Q: What does r2SCAN give for Zn₂Au₄AgMg (#166)?
A: The unscreened plasma energy of free electrons is 8.14 eV, the least unscreened plasma energy over polarisations is 7.29 eV, the plasmonic quality −ε1/ε2 at 633 nm is 1.5, the sunlight absorbed by an opaque piece is 18 %, the daylight through a 10 nm film is 28 % and the width of hyperbolic range is 0.00 eV.